In$_{2}$ZnSiO$_{6}$ (R3) by MACE-MPA-0+D3(BJ) (machine-learned potential) -> conventional cell volume (hexagonal axes, Z = 3) 323.0 Å³
IBrCl2 (P-1) by PET-MAD-S 1.6+D3(BJ) (machine-learned potential) -> conventional cell volume 257.3 Å³, number of atoms in the cell 8, volume per atom 32.16 Å³
Cs2Pr2PaS6 (C2/m) by r2SCAN+rVV10 -> cell volume 735.9 Å³, number of formula units Z 2, volume per atom 33.45 Å³
CdAsP (C2) by PBEsol -> volume of the conventional unit cell (Z = 4) 275.7 Å³
Zr$_{21}$S$_{8}$ (I4/m) by r²SCAN -> unit cell volume 1155 Å³, number of atoms in the cell 58, volume per atom 19.92 Å³
Pd$_{2}$K$_{2}$Se (I4/mmm) by r²SCAN -> unit cell volume (10 atoms) 259.2 Å³
OsTc$_{3}$ThLa (P$\bar{3}$m1) by PBE -> volume of the conventional unit cell (12 atoms) 233.9 Å³
GdNdS$_{3}$ (Cmcm) by r²SCAN -> volume of the unit cell 486.8 Å³, number of atoms in the cell 20
ZnCdSSe (P3m1) by PBE -> cell volume 98.55 Å³, number of formula units Z 1
BaNiP$_{2}$O$_{8}$ (C2/m) by r2SCAN+U -> unit cell volume 303.8 Å³, number of atoms in the cell 24
HgS (R3m) by PET-OMAD-S (machine-learned potential) -> unit cell volume (hexagonal axes, 30 atoms) 759.4 Å³
Mg2GaIn3O8 (R-3m) by MACE-MPA-0 (machine-learned potential) -> volume of the conventional unit cell (hexagonal axes) 527.9 Å³, number of formula units Z 3
GaAl$_{2}$InSb$_{4}$ (I$\bar{4}$) by LDA -> unit cell volume 475.2 Å³, number of atoms in the cell 16, volume per atom 29.70 Å³
AlSiSb (P-3m1) by r²SCAN -> unit cell volume 159.1 Å³, number of atoms in the cell 6, volume per atom 26.52 Å³
Au7Sn3 (C2/m) by r²SCAN -> conventional cell volume (20 atoms) 408.2 Å³
V$_{2}$NbC$_{2}$ (R$\bar{3}$m) by r²SCAN -> unit-cell volume (hexagonal axes, Z = 3) 166.8 Å³